| Formula | Symmetry | Case | Theory | Isochoric heat capacity at T = 298 K from harmonic lattice dynamics (DFT-PBEsol) [J/(mol K)] |
|---|---|---|---|---|
| Li2CuSb | F-43m | element: Sb | PBEsol, harmonic, at constant volume | 89.6 |
| LuMg2Ga2 | I4/mmm | element: Lu | PBEsol, harmonic, at constant volume | 117.0 |
| Rh3Pb7 | Im-3m | - | PBEsol, harmonic, at constant volume | 245 |
| RbMo3Te3 | P6_3/m | - | PBEsol, harmonic, at constant volume | 165.9 |
| YAu2Si2 | I4/mmm | - | PBEsol, harmonic, at constant volume | 115.5 |
| LiBe2As2 | P-3m1 | - | PBEsol, harmonic, at constant volume | 104.5 |
| Li3Sc3Ge2As | P-62m | element: As | PBEsol, harmonic, at constant volume | 197.1 |
| Ca2ReH6 | Fm-3m | element: H | PBEsol, harmonic, at constant volume | 129.6 |